DFT (r2SCAN) run on tetragonal NbPt5Zn2 (space group I4/mmm), -3% equibiaxial strain in (001) finished: strain normal to the (001) plane = 3.800 %